| crystal | space group | theory | result |
|---|---|---|---|
| IrLaSrO$_{6}$ | #163 | r²SCAN | Ir spin moment magnitude (with SOC) 0.70 Bohr magnetons; total spin moment M$_{spin}$ with spin–orbit coupling (SOC) 1.84 μB per formula unit |
| Tl2Np2ZrSe6 | C2/m | r²SCAN+rVV10 | Np spin moment magnitude (with SOC) 3.54 Bohr magnetons; total spin moment M$_{spin}$ with spin–orbit coupling (SOC) 7.75 μB per formula unit |
| Pb₂CoNpO₈ | #65 | r²SCAN+U | Co spin moment magnitude (with SOC) 2.61 Bohr magnetons; Np spin moment magnitude (with SOC) 0.96 Bohr magnetons |
| HfNiZnO$_{4}$ | #74 | r²SCAN+U | Ni spin moment magnitude (with SOC) 1.69 Bohr magnetons |
| LuWO4 | P2/c | r²SCAN+U | W spin moment magnitude (with SOC) 0.38 Bohr magnetons |
| SnMnRb$_{2}$I$_{6}$ | #148 | r²SCAN+U+rVV10 | Mn spin moment magnitude (with SOC) 4.60 Bohr magnetons |
| Rb3LaNp2O9 | P-3m1 | r²SCAN+U | Np spin moment magnitude (with SOC) 1.00 Bohr magnetons |
| NpSrNaBr$_{6}$ | #163 | r²SCAN+rVV10 | Np spin moment magnitude (with SOC) 3.64 Bohr magnetons; total spin moment M$_{spin}$ with spin–orbit coupling (SOC) 3.88 μB per formula unit |
| Ra2CuCl6 | P21/c | r²SCAN+U+rVV10 | Cu spin moment magnitude (with SOC) 0.60 Bohr magnetons; total spin moment M$_{spin}$ with spin–orbit coupling (SOC) 1.00 μB per formula unit |
| PuKSe$_{4}$ | #125 | r²SCAN+rVV10 | Pu spin moment magnitude (with SOC) 4.64 Bohr magnetons |
| Pu$_{3}$ThCs$_{2}$O$_{12}$ | #148 | r²SCAN+U | Pu spin moment magnitude (with SOC) 1.80 Bohr magnetons; total spin moment M$_{spin}$ with spin–orbit coupling (SOC) 5.73 μB per formula unit |
| Ta$_{2}$AuF$_{12}$ | #2 | r²SCAN+rVV10 | Au spin moment magnitude (with SOC) 0.59 Bohr magnetons; total spin moment M$_{spin}$ with spin–orbit coupling (SOC) 0.96 μB per formula unit |